Computed values

Calculations on SnTi$_3$Ca$_4$Si$_4$O$_{20}$ (space group P$\bar{1}$) with r²SCAN yield a unit cell volume of 374.1 Å³ and a number of atoms in the cell of 32.

With r²SCAN, we obtain for Zn$_5$Si$_2$O$_{10}$ (space group P4$_2$/ncm) a unit cell volume (Z = 4) of 833.0 Å³.

With GFN1-xTB (tight binding), we obtain for TaSi$_4$C$_3$Ge$_2$ (space group P3m1) a unit cell volume of 145.6 Å³, a number of formula units Z of 1 and a volume per atom of 14.56 Å³.

With AM05, we obtain for calcium hydride (space group Fm$\bar{3}$m) a unit cell volume (Z = 4) of 156.9 Å³.

Calculations on Al$_2$Au$_6$Zr (space group P$\bar{3}$m1) with r²SCAN yield a unit cell volume of 160.4 Å³ and a number of atoms in the cell of 9.

With r²SCAN, we obtain for TaCuRb$_2$Se$_4$ (space group Fddd) a unit cell volume (Z = 8) of 2015 Å³.

With SevenNet-l3i5 (machine-learned potential), we obtain for WPt2Co (space group Cmcm) a unit cell volume (Z = 4) of 229.9 Å³.

Calculations on PbTiO4 (space group Cmm2) with r2SCAN+rVV10 yield a unit cell volume of 145.9 Å³ and a number of formula units Z of 2.

With r2SCAN+SOC, we obtain for antiperovskite Mg$_3$NBi a unit cell volume of 84.83 Å³ and a number of formula units Z of 1.

With PET-OMat-S (machine-learned potential), we obtain for SnSiC$_4$As$_8$ (space group P$\bar{4}$3m) a unit cell volume of 1106 Å³ and a number of formula units Z of 1.

Calculations on Lu$_2$BaO$_4$ (space group Pnma) with r2SCAN+rVV10 yield a unit cell volume of 410.5 Å³, a number of atoms in the cell of 28 and a volume per atom of 14.66 Å³.

Calculations on Mo$_2$KTeF$_5$ (space group P4/mmm) with r2SCAN+U yield a unit cell volume of 173.9 Å³ and a number of atoms in the cell of 9.

With PBE, we obtain for InBP$_2$ (space group P3m1) a unit cell volume (Z = 1) of 73.52 Å³.

With r²SCAN, we obtain for Mn$_3$Na$_2$RbP$_3$ (space group P4/nmm) a unit cell volume (Z = 2) of 375.5 Å³.

Calculations on HfCo$_2$Si$_2$ (space group Fmmm) with PBEsol (remark: doubtful: it relaxed to a cell whose proportions differ from the given one's by over 8%) yield a unit cell volume (Z = 4) of 259.5 Å³.

With MACE-MPA-0 (machine-learned potential), we obtain for spinel Rh$_2$MgO$_4$ a unit cell volume of 649.6 Å³ and a number of atoms in the cell of 56.